First-principles data

With r2SCAN+U+rVV10, we obtain for Ni5(TeO3)4Cl2 in C2/c an E_hull of 11 meV atom⁻¹, a crystallographic density Dx of 5.28 g/cm3 and a formation energy E_f calculated with spin–orbit coupling (SOC) of -1.172 eV per atom.

With r²SCAN, we obtain for NaCa2AtO6 in P21/c an E_hull of 0.0 meV atom⁻¹, a crystallographic density Dx of 5.02 g/cm3 and a formation energy E_f calculated with spin–orbit coupling (SOC) of -1.747 eV per atom.

With r2SCAN+U, we obtain for BaCaWF7 in P21/c an E_hull of 67 meV atom⁻¹ and a crystallographic density Dx of 5.40 g/cm3.

Calculations on K₂NaRhF₆ (potassium sodium rhodium fluoride) in Fm3̄m with r²SCAN yield an E_hull of 0.0 meV atom⁻¹, a cohesive energy of 4.00 eV per atom and a crystallographic density Dx of 3.66 g/cm3. Experimentally, K2NaRhF6 (Fm-3m) has a density of 3.57 g/cm³ (elpasolite, powder).

Calculations on Rb₂PaNp₂Se₆ (rubidium protactinium neptunium selenide) in C2/m with r2SCAN+rVV10 yield an E_hull of 15 meV atom⁻¹, a cohesive energy of 4.89 eV per atom, a crystallographic density Dx of 5.92 g/cm3 and a formation energy E_f calculated with spin–orbit coupling (SOC) of -1.682 eV per atom.

Calculations on NiP₂O₇ in R3̄ with r2SCAN+U yield an E_hull of 189 meV atom⁻¹ and a crystallographic density Dx of 3.33 g/cm3.

With r²SCAN, we obtain for Ca₃In₂Se₆O₁₈ in R3̄c an E_hull of 0.0 meV atom⁻¹, a cohesive energy of 4.32 eV per atom and a crystallographic density Dx of 4.22 g/cm3.

With r2SCAN+rVV10, we obtain for PaSBr₃ in C2/m an E_hull of 39 meV atom⁻¹, a cohesive energy of 4.46 eV per atom, a crystallographic density Dx of 5.58 g/cm3 and a formation energy E_f calculated with spin–orbit coupling (SOC) of -1.594 eV per atom.

With r²SCAN, we obtain for HfGe(BO3)2 in R-3 an E_hull of 149 meV atom⁻¹, a cohesive energy of 6.52 eV per atom, a crystallographic density Dx of 5.50 g/cm3 and a formation energy E_f calculated with spin–orbit coupling (SOC) of -2.554 eV per atom.

With r²SCAN, we obtain for La₃O₄At in P4/mmm an E_hull of 0.0 meV atom⁻¹, a crystallographic density Dx of 6.66 g/cm3 and a formation energy E_f calculated with spin–orbit coupling (SOC) of -3.379 eV per atom.

With r²SCAN, we obtain for K3PdSc2O6 in C2/m an E_hull of 51 meV atom⁻¹, a cohesive energy of 4.95 eV per atom and a crystallographic density Dx of 4.18 g/cm3.

With r²SCAN, we obtain for TiGd₄O₄Se₄ in C2/m an E_hull of 0.0 meV atom⁻¹, a cohesive energy of 6.14 eV per atom and a crystallographic density Dx of 6.85 g/cm3.